Computed values

Sc4Co3 (R-3m) was studied in r2SCAN, where its Sc-3d N(EF) per eV per Sc atom equals 0.28 and its Co-3d N(EF) per eV per Co atom equals 0.23.

Within r2SCAN, Y₃Au₄Al₂ (Amm2, No. 38) is found to have an Y-4d N(EF) per eV per Y atom of 1.01, an Au-5d N(EF) per eV per Au atom of 0.089 and an Al-3p N(EF) per eV per Al atom of 0.63.